DFT results

1. Ag2BaMnO8V2 (P-3, #147): r2SCAN+U C11 146 GPa, C12 85.7 GPa, C13 59.2 GPa, C33 110 GPa, C44 29.4 GPa, C14 -6.4 GPa
2. Cl4ErNa (P2/c, #13): r2SCAN+rVV10 C46 -0.9 GPa
3. MnSeO4·H2O (C2/c, #15): r2SCAN+U C46 5.9 GPa
4. WRh2Ir (Ama2): r²SCAN C11 614 GPa, C12 222 GPa, C13 215 GPa, C22 566 GPa, C23 204 GPa, C33 569 GPa
5. Sr2Ir3Al9 (Cmcm): r²SCAN C44 64.3 GPa, C55 68.7 GPa, C66 73.0 GPa
6. O15Pb5TiZr4 (Cm, #8): r²SCAN C44 66.2 GPa, C55 67.2 GPa, C66 35.7 GPa, C15 4.6 GPa, C25 10.0 GPa, C35 19.2 GPa